Simulation summary

Calculations on orthorhombic cesium magnesium gold telluride CsMgAuTe<sub>2</sub> (Cmme, No. 67) with r2SCAN meta-GGA yield a ρ of 5.56 g/cc, an energy above the lowest-energy combination of other phases of -4 meV/atom and an E<sub>coh</sub> of 3.00 eV/atom.
Calculations on tetragonal InBN<sub>2</sub> (P-4m2, No. 115) with PET-OMAD-S (machine-learned potential) yield a shear modulus (VRH average) of 117.2 GPa, an E<sub>VRH</sub> of 297.3 GPa, an elastic stiffness coefficient c<sub>11</sub> of 393.0 GPa, an elastic stiffness coefficient c<sub>12</sub> of 72.47 GPa, an elastic stiffness coefficient c<sub>13</sub> of 147.1 GPa and an elastic stiffness coefficient c<sub>33</sub> of 416.7 GPa.